DFT results

Calculations on LiRh2As in Fm-3m with r2SCAN meta-GGA yield a unit cell volume of 203.0 Å³, a number of atoms in the cell of 16 and a volume per atom of 12.69 Å³.

Calculations on rhombohedral potassium nitrate in R-3c, No. 167 with r2SCAN+rVV10 yield a unit cell volume (hexagonal axes) of 492.6 Å³ and a number of formula units Z of 6.

Calculations on tetragonal zirconium silicon telluride in P4/nmm, No. 129 with DFT-LDA yield a unit cell volume (6 atoms) of 121.7 Å³.

With r2SCAN+D3(BJ), we obtain for NbBSe in R-3m a unit cell volume (hexagonal axes) of 269.3 Å³ and a number of formula units Z of 6.

Calculations on alpha-SnSe in Pnma with DFT-LDA yield a unit cell volume (8 atoms) of 207.4 Å³.

Calculations on monoclinic indium aluminum selenide (InAlSe3) in Cc, No. 9 with r2SCAN meta-GGA yield a unit cell volume of 550.4 Å³ and a number of formula units Z of 4.

Calculations on monoclinic indium selenide (In6Se7) in P21/m, No. 11 with PET-OMAD-S (machine-learned potential) yield a unit cell volume of 657.8 Å³, a number of formula units Z of 2 and a volume per atom of 25.30 Å³.

Calculations on tetragonal strontium nickel tin germanide (SrNiSn2Ge) in I4mm, No. 107 with MACE-MPA-0 (machine-learned potential) yield a unit cell volume of 234.5 Å³ and a number of atoms in the cell of 10.

With PET-OMAD-S (machine-learned potential), we obtain for tetragonal intermetallic CuAuSn in I4/mmm, No. 139 a unit cell volume of 212.1 Å³ and a number of formula units Z of 4.

With r2SCAN meta-GGA, we obtain for tetragonal lithium calcium magnesium fluoride (Li8Ca3MgF16) in I4/mmm, No. 139 a unit cell volume of 1144 Å³ and a number of atoms in the cell of 112.

Calculations on Pb2AlNbO6 in I4/m with r2SCAN meta-GGA yield a unit cell volume (20 atoms) of 241.5 Å³.

With DFT (PBEsol), we obtain for cubic molybdenum iron sulfide (Mo4FeS8) in F-43m, No. 216 a unit cell volume of 888.0 Å³ and a number of formula units Z of 4.

Calculations on rhombohedral TbH2Cl in R-3m, No. 166 with HSE06+D3 yield a unit cell volume (hexagonal axes, 24 atoms) of 335.3 Å³ and a volume per atom of 13.97 Å³.

Calculations on orthorhombic zinc copper gallium selenide (Zn2CuGaSe4) in Amm2, No. 38 with r2SCAN meta-GGA yield a unit cell volume (Z = 2) of 359.3 Å³ and a volume per atom of 22.46 Å³.

Calculations on orthorhombic nickel palladium copper silicide (NiPd3Cu8Si4) in Immm, No. 71 with DFT (PBEsol) yield a unit cell volume of 386.6 Å³ and a number of atoms in the cell of 32.

Calculations on A15 PtCr3 with DFT-LDA yield a unit cell volume of 96.18 Å³ and a number of atoms in the cell of 8.